{"formula": "tetragonal ordered Mg0.4Cd0.2Zn0.4Se(100)", "sg": "I-4m2", "case": "thickness t = 8.2 Å", "xc": "r2SCAN+D4", "surface electron affinity (EA) [eV]": 3.65}
{"formula": "trigonal Mn4Ga2CN", "sg": "P-3m1", "xc": "r²SCAN", "logarithmic derivative of the magnetic moment with respect to volume": 0.98, "hydrostatic bulk modulus [GPa]": 123}
{"formula": "Bi3WO7", "sg": "C2", "xc": "r2SCAN+U", "average Bader volume per Bi atom [Å³]": 18.4, "average Bader volume per W atom [Å³]": 10.1, "average Bader volume per O atom [Å³]": 14.0}
{"formula": "monoclinic platinum telluride PtTe5", "sg": "P2/m", "xc": "r2SCAN+rVV10", "N_5d(E_F) of Pt in states/(eV·Pt atom)": 0.19, "N_5s(E_F) of Te in states/(eV·Te atom)": 0.019, "N_5p(E_F) of Te in states/(eV·Te atom)": 0.25}